DFT results

r2SCAN gives chalcopyrite InAlAs2 (space group I-42d) (remark: signs depend on the cell's orientation) a second-harmonic coefficient (d14) of 63.4 pm/V. r2SCAN gives ordered BaSe1.5S0.5 (space group P1) (remark: signs depend on the cell's orientation) a second-harmonic coefficient (d11) of 0.62 pm/V, a second-harmonic coefficient (d23) of 0.25 pm/V, a second-harmonic coefficient (d14) of 0.12 pm/V and a second-harmonic coefficient (d33) of 0.05 pm/V. r2SCAN predicts that SrAg2GeSeS3 (space group P1) (remark: signs depend on the cell's orientation) has a second-harmonic coefficient (d32) of -0.37 pm/V, a second-harmonic coefficient (d14) of 0.24 pm/V, a second-harmonic coefficient (d16) of -0.18 pm/V and a second-harmonic coefficient (d33) of -0.11 pm/V. r2SCAN gives C6H3KN2O4 (space group Cc) (remark: signs depend on the cell's orientation) a second-harmonic coefficient (d33) of 0.06 pm/V, a second-harmonic coefficient (d11) of 0.06 pm/V, a second-harmonic coefficient (d32) of -0.04 pm/V, a second-harmonic coefficient (d31) of -0.01 pm/V, a second-harmonic coefficient (d12) of -0.01 pm/V and a second-harmonic coefficient (d13) of 0.00 pm/V. r2SCAN predicts that In2TeO6 (space group P321) (remark: signs depend on the cell's orientation) has a second-harmonic coefficient (d11) of -0.27 pm/V. r2SCAN predicts that Sr6Bi2O11 (space group P1) (remark: signs depend on the cell's orientation) has a second-harmonic coefficient (d33) of 0.25 pm/V, a second-harmonic coefficient (d16) of 0.17 pm/V, a second-harmonic coefficient (d32) of 0.11 pm/V and a second-harmonic coefficient (d31) of -0.01 pm/V. r2SCAN gives HgZn2Se3 (space group Cc) (remark: signs depend on the cell's orientation) a second-harmonic coefficient (d33) of 67.1 pm/V, a second-harmonic coefficient (d11) of -51.1 pm/V, a second-harmonic coefficient (d12) of 47.7 pm/V, a second-harmonic coefficient (d31) of -34.1 pm/V, a second-harmonic coefficient (d32) of -33.9 pm/V and a second-harmonic coefficient (d13) of 0.62 pm/V. r2SCAN gives ordered CuGa0.75Al0.25Se2 (space group P1) (remark: signs depend on the cell's orientation) a second-harmonic coefficient (d32) of -2.22 pm/V, a second-harmonic coefficient (d31) of -1.59 pm/V, a second-harmonic coefficient (d23) of -1.12 pm/V and a second-harmonic coefficient (d11) of -0.57 pm/V. r2SCAN gives wurtzite CdS (remark: signs depend on the cell's orientation) a second-harmonic coefficient (d33) of 12.9 pm/V and a second-harmonic coefficient (d31) of -6.69 pm/V. r2SCAN predicts that CuZn2AlS4 (space group I-42m) (remark: signs depend on the cell's orientation) has a second-harmonic coefficient (d14) of -2.48 pm/V. r2SCAN predicts that BaMg2BiSb (space group P3m1) (remark: signs depend on the cell's orientation) has a second-harmonic coefficient (d33) of -12.2 pm/V, a second-harmonic coefficient (d22) of -4.49 pm/V and a second-harmonic coefficient (d31) of -3.28 pm/V. r2SCAN predicts that Pr(HCO2)3 (space group R3m) (remark: signs depend on the cell's orientation) has a second-harmonic coefficient (d22) of 2.47 pm/V, a second-harmonic coefficient (d33) of -0.67 pm/V and a second-harmonic coefficient (d31) of 0.02 pm/V.